Calculated properties

tetragonal Zr3Ru2Pd [P4/mmm, No. 123] by DFT (r2SCAN) → unscreened Drude plasma energy 4.56 eV, minimum unscreened ħω_p over polarizations 4.42 eV, lowest plasmon frequency 11.49 eV, −ε_1/ε_2 at 633 nm 0.06, fraction of incident sunlight absorbed by an opaque specimen 42 %, visible transmittance T_vis at a film thickness of 10 nm 26 %
tetragonal MoMnRh2 [I4/mmm, No. 139] by DFT (r2SCAN) → unscreened Drude plasma energy 4.62 eV, minimum unscreened ħω_p over polarizations 3.89 eV, lowest plasmon frequency 9.64 eV, fraction of incident sunlight absorbed by an opaque specimen 35 %, visible transmittance T_vis at a film thickness of 10 nm 10 %, hyperbolic bandwidth 0.00 eV
orthorhombic PdPt3Cu2 [Fddd, No. 70] by DFT (r2SCAN) → unscreened Drude plasma energy 2.96 eV, minimum unscreened ħω_p over polarizations 2.60 eV, −ε_1/ε_2 at 633 nm 0.70, fraction of incident sunlight absorbed by an opaque specimen 29 %, visible transmittance T_vis at a film thickness of 10 nm 20 %, hyperbolic bandwidth 0.00 eV
orthorhombic Y3MgRhIr2Zn2 [Amm2, No. 38] by DFT (r2SCAN) → unscreened Drude plasma energy 3.66 eV, minimum unscreened ħω_p over polarizations 3.33 eV, lowest plasmon frequency 13.81 eV, −ε_1/ε_2 at 633 nm 0.10, fraction of incident sunlight absorbed by an opaque specimen 40 %, visible transmittance T_vis at a film thickness of 10 nm 22 %
tetragonal Sr2ScZn3Sn4 [P-4m2, No. 115] by DFT (r2SCAN) → unscreened Drude plasma energy 4.35 eV, minimum unscreened ħω_p over polarizations 1.30 eV, lowest plasmon frequency 12.15 eV, fraction of incident sunlight absorbed by an opaque specimen 45 %, visible transmittance T_vis at a film thickness of 10 nm 25 %, hyperbolic bandwidth 0.61 eV
tetragonal Ta3W2 [I4/mmm, No. 139] by DFT (r2SCAN) → unscreened Drude plasma energy 7.10 eV, minimum unscreened ħω_p over polarizations 6.06 eV, lowest plasmon frequency 23.89 eV, fraction of incident sunlight absorbed by an opaque specimen 36 %, visible transmittance T_vis at a film thickness of 10 nm 22 %, hyperbolic bandwidth 0.00 eV
monoclinic AgPdS4 [P2/c, No. 13] by DFT (r2SCAN) → unscreened Drude plasma energy 2.41 eV, minimum unscreened ħω_p over polarizations 1.71 eV, lowest plasmon frequency 1.04 eV, spectral width of the transmission window above the plasmon 0.00 eV, fraction of incident sunlight absorbed by an opaque specimen 65 %, visible transmittance T_vis at a film thickness of 10 nm 45 %
tetragonal CaZnIn5 [P4/mmm, No. 123] by DFT (r2SCAN) → unscreened Drude plasma energy 7.10 eV, minimum unscreened ħω_p over polarizations 6.67 eV, lowest plasmon frequency 11.21 eV, −ε_1/ε_2 at 633 nm 1.3, fraction of incident sunlight absorbed by an opaque specimen 21 %, visible transmittance T_vis at a film thickness of 10 nm 22 %
tetragonal Mg3Ni [P4_2/mnm, No. 136] by DFT (r2SCAN) → unscreened Drude plasma energy 4.18 eV, minimum unscreened ħω_p over polarizations 3.84 eV, lowest plasmon frequency 11.19 eV, −ε_1/ε_2 at 633 nm 0.22, fraction of incident sunlight absorbed by an opaque specimen 33 %, visible transmittance T_vis at a film thickness of 10 nm 23 %
orthorhombic Ba4NiGa3 [Pmm2, No. 25] by DFT (r2SCAN) → unscreened Drude plasma energy 2.16 eV, minimum unscreened ħω_p over polarizations 1.20 eV, lowest plasmon frequency 9.04 eV, fraction of incident sunlight absorbed by an opaque specimen 50 %, visible transmittance T_vis at a film thickness of 10 nm 30 %, hyperbolic bandwidth 0.00 eV
tetragonal UIrSi3 [I4mm, No. 107] by DFT (r2SCAN) → unscreened Drude plasma energy 2.23 eV, lowest plasmon frequency 17.64 eV, fraction of incident sunlight absorbed by an opaque specimen 47 %, visible transmittance T_vis at a film thickness of 10 nm 21 %, absorptive part ε_2 of the interband dielectric function averaged from 800 to 2500 nm 34
rocksalt ScS [Fm-3m, No. 225] by DFT (r2SCAN) → unscreened Drude plasma energy 6.70 eV, lowest plasmon frequency 2.85 eV, spectral width of the transmission window above the plasmon 0.77 eV, −ε_1/ε_2 at 633 nm 2.7, fraction of incident sunlight absorbed by an opaque specimen 25 %, visible transmittance T_vis at a film thickness of 10 nm 77 %